Computed values

rhombohedral La4SeS2 [R-3m] was studied in DFT (r2SCAN), where its shear elastic modulus equals 28 GPa and its Young's modulus equals 72 GPa.
Within DFT (r2SCAN), Mg4PtSn3 [P4/mmm] is found to have an average volume of magnesium atoms by Bader partitioning of 7.1 Å^3, an average volume of platinum atoms by Bader partitioning of 32.1 Å^3 and an average volume of tin atoms by Bader partitioning of 36.8 Å^3.
Within DFT (r2SCAN), TaFe4Ru [F-43m] is found to have an average net Bader charge per Ta atom of 1.19 e, an average net Bader charge per Fe atom of -0.14 e and an average net Bader charge per Ru atom of -0.63 e.
cubic NiV6Sb [Pm-3] was studied in r2SCAN + SOC, where its spin magnetisation equals 0.40 T.
Sr vacancy in SrZn2As2 [P-3m1] (in the growth that favours it most) was studied in r2SCAN with HSE06 band edges, where its defect formation energy of the 0 charge state for E_F at the valence band edge equals 1.13 eV, its defect formation energy of the -1 charge state for E_F at the valence band edge equals 1.15 eV and its defect formation energy of the -2 charge state for E_F at the valence band edge equals 1.21 eV.
The (001) surface of AgTaF6 [P42/mcm] (ending in half a plane of Ag over 2 F) was studied in DFT (r2SCAN), where its outward relaxation of surface Ag atoms relative to the slab center equals -0.99 Å.
Within DFT (r2SCAN), Cu5GaGe [Cmcm] is found to have a closest Cu–Ge contact distance of 2.42 Å and a closest Cu–Ga contact distance of 2.45 Å.
tetragonal Cu5PtPd4 [P4/mmm] was studied in DFT (r2SCAN), where its N(E_F) including spin-orbit coupling equals 0.66 per eV per atom.